Task: estimate the HSE result for the O self-interstitial in Zn–Sn–O glass (20 at.% Zn, 20 at.% Sn and 60 at.% O) (mean over sites) (remark: this method missed its lab check; a learned potential made the glass).
Answer: vertical level above valence band (charge -2 to -1) 0.31 eV and vertical level below conduction band (charge -2 to -1) 2.17 eV